When Ga3RhY3Si2(10-10) surface in P-62m (thickness t = 5.9 Å) is calculated with PBEsol+DMFT, the electronic heat capacity coefficient γ is 12.096 mJ/(mol K²).
We ran PBEsol+DMFT on Fe3DyB2 in P6/mmm and found that its electronic heat capacity coefficient γ is 28.164 mJ/(mol K²).
We ran PBEsol+DMFT on In2Co2Pd3 in C2/m (-1.5% biaxial strain parallel to (100)) and found that its electronic heat capacity coefficient γ is 82.74 mJ/(mol K²).
When Co4AlIn2Ge in Pmmm (+3% biaxial strain in the (001) plane) is calculated with PBEsol+DMFT, the electronic heat capacity coefficient γ is 38.824 mJ/(mol K²).
When Fe6BSi2 in P-62m is calculated with PBEsol+DMFT, the electronic heat capacity coefficient γ is 182.88 mJ/(mol K²).
When Pd3CaB in P4mm is calculated with PBEsol+DMFT, the electronic heat capacity coefficient γ is 4.255 mJ/(mol K²).
When Sn2VS6 in R-3 is calculated with PBEsol+DMFT, the electronic heat capacity coefficient γ is 14.409 mJ/(mol K²).
When VTe2 in P63mc (+0.75% biaxial strain in the (0001) plane) is calculated with PBEsol+DMFT, the electronic heat capacity coefficient γ is 16.140 mJ/(mol K²).
When NiRuCo4 in P-6m2 is calculated with PBEsol+DMFT, the electronic heat capacity coefficient γ is 92.28 mJ/(mol K²).
We ran PBEsol+DMFT on Pt2Nb in I4/mmm and found that its electronic heat capacity coefficient γ is 3.834 mJ/(mol K²).
We ran PBEsol+DMFT on tetragonal NbSrO3(1 0 0) surface (thickness t = 5.7 Å) and found that its electronic heat capacity coefficient γ is 13.960 mJ/(mol K²).
When MoO2 in Pa-3 (on the lattice of RuO2) is calculated with PBEsol+DMFT, the electronic heat capacity coefficient γ is 36.99 mJ/(mol K²).
When GaAlNi10As2 in I4/mmm is calculated with PBEsol+DMFT, the electronic heat capacity coefficient γ is 6.57 mJ/(mol K²).
We ran PBEsol+DMFT on ZrNb2C2 in R-3m (on the lattice of TaNb2C2) and found that its electronic heat capacity coefficient γ is 3.145 mJ/(mol K²).
We ran PBEsol+DMFT on VBaO2H in P4/mmm (at the lattice parameters of SrVO2H) and found that its electronic heat capacity coefficient γ is 30.530 mJ/(mol K²).
We ran PBEsol+DMFT on Al8NiNb2 in P4/mmm and found that its electronic heat capacity coefficient γ is 13.15 mJ/(mol K²).
When Ti5Si in Cmmm (at 5 GPa) is calculated with PBEsol+DMFT, the electronic heat capacity coefficient γ is 17.652 mJ/(mol K²).
We ran PBEsol+DMFT on Ti2Hf2Si3 in C2/m and found that its electronic heat capacity coefficient γ is 11.592 mJ/(mol K²).
When WNb in Cmmm is calculated with PBEsol+DMFT, the electronic heat capacity coefficient γ is 2.852 mJ/(mol K²).
We ran PBEsol+DMFT on LaRu2B2 in I4/mmm and found that its electronic heat capacity coefficient γ is 5.770 mJ/(mol K²).
When a sheet of NbTe2 in P-6m2 (2 layers) is calculated with PBEsol+DMFT, the electronic heat capacity coefficient γ is 9.417 mJ/(mol K²).
When Pt7Nb in Fm-3m is calculated with PBEsol+DMFT, the electronic heat capacity coefficient γ is 21.848 mJ/(mol K²).
When the (10-10) surface of Y3RuAl3Sn2 in P-62m (6.2 Å film) is calculated with PBEsol+DMFT, the electronic heat capacity coefficient γ is 16.362 mJ/(mol K²).
We ran PBEsol+DMFT on CrCu2Se4 in Fmm2 and found that its electronic heat capacity coefficient γ is 1.225 mJ/(mol K²).
We ran PBEsol+DMFT on Zn6Nb2Sc in P6/mmm and found that its electronic heat capacity coefficient γ is 17.118 mJ/(mol K²).
We ran PBEsol+DMFT on OsCoSn4 in I422 and found that its electronic heat capacity coefficient γ is 9.240 mJ/(mol K²).
When V2NSb in P63/mmc (at the lattice parameters of V2NAs) is calculated with PBEsol+DMFT, the electronic heat capacity coefficient γ is 12.004 mJ/(mol K²).
When ScFeGa5 in P4/mmm is calculated with PBEsol+DMFT, the electronic heat capacity coefficient γ is 9.163 mJ/(mol K²).
When Pt3Ru in P4/nmm (under an applied pressure of 10 GPa) is calculated with PBEsol+DMFT, the electronic heat capacity coefficient γ is 14.448 mJ/(mol K²).
We ran PBEsol+DMFT on Ga5MoSc2(1 0 0) surface in I4mm (thickness t = 9.2 Å) and found that its electronic heat capacity coefficient γ is 14.472 mJ/(mol K²).
We ran PBEsol+DMFT on AgNi4Sn in F-43m and found that its electronic heat capacity coefficient γ is 27.846 mJ/(mol K²).
When In2AgNiPd in P3m1 (under an applied pressure of 8 GPa) is calculated with PBEsol+DMFT, the electronic heat capacity coefficient γ is 6.495 mJ/(mol K²).